Simulation summary

Q: What does r²SCAN give for Y2MgRh4P3 in P-4m2, #115?
A: The density of states at the Fermi level is 0.36 per eV per atom.

Q: What does r²SCAN give for NdCrOSe2 in C2/m?
A: The density of states at the Fermi level is 0.064 per eV per atom.

Q: What does r²SCAN give for TaV2Ge6 in C222, #21?
A: The density of states at the Fermi level is 0.38 per eV per atom.

Task: estimate the r²SCAN result for Hf2Pd in Fd-3m, #227.
Answer: density of states at the Fermi level 1.04 per eV per atom

Q: What does r²SCAN give for SrAuGa2Al in Imm2, #44?
A: The density of states at the Fermi level is 0.32 per eV per atom.

Task: estimate the r2SCAN+rVV10 result for PuBi2 in Cmcm, #63.
Answer: density of states at the Fermi level 0.88 per eV per atom

Task: estimate the r2SCAN+rVV10 result for CaLaN in P4/nmm.
Answer: density of states at the Fermi level 0.44 per eV per atom

Task: estimate the r²SCAN result for Y6MgRu5 in Immm, #71.
Answer: density of states at the Fermi level 0.57 per eV per atom

Task: estimate the r²SCAN result for Hf3Ni20B6 in Fm-3m, #225.
Answer: density of states at the Fermi level 0.65 per eV per atom

Q: What does r²SCAN give for V6MnGa5 in Cmmm?
A: The density of states at the Fermi level is 0.35 per eV per atom.

Task: estimate the r²SCAN result for PdAgSb4 in P21/c, #14.
Answer: density of states at the Fermi level 0.49 per eV per atom

Q: What does r²SCAN give for Ca6Tl5Sn in Cmmm, #65?
A: The density of states at the Fermi level is 0.46 per eV per atom.

Q: What does r2SCAN+rVV10 give for CuNiMnTe3 in P21/m, #11?
A: The density of states at the Fermi level is 0.44 per eV per atom.

Q: What does r²SCAN give for YMg16Al12 in R3m, #160?
A: The density of states at the Fermi level is 0.29 per eV per atom.

Task: estimate the r²SCAN result for YPtCuGa2 in P4/nmm, #129.
Answer: density of states at the Fermi level 0.56 per eV per atom

Task: estimate the r²SCAN result for Pd2Pt5Al in Pbam, #55.
Answer: density of states at the Fermi level 1.14 per eV per atom

Task: estimate the r²SCAN result for Pd5Au2In in I4/mmm, #139.
Answer: density of states at the Fermi level 0.51 per eV per atom

Task: estimate the r²SCAN result for SrY5 in Cm, #8.
Answer: density of states at the Fermi level 0.99 per eV per atom

Task: estimate the r²SCAN result for La2Ni4AlSn3 in P-4m2, #115.
Answer: density of states at the Fermi level 0.70 per eV per atom

Task: estimate the r²SCAN result for Ca2PtGa3 in Cm, #8.
Answer: density of states at the Fermi level 0.31 per eV per atom

Task: estimate the r²SCAN result for MnNi4 in Immm, #71.
Answer: density of states at the Fermi level 0.69 per eV per atom

Q: What does r²SCAN give for CaY5Mg6 in Immm, #71?
A: The density of states at the Fermi level is 0.81 per eV per atom.

Q: What does r²SCAN give for Y3Mg4Pd4 in Immm?
A: The density of states at the Fermi level is 0.52 per eV per atom.

Q: What does r²SCAN give for Pt4B in P4/nmm, #129?
A: The density of states at the Fermi level is 0.54 per eV per atom.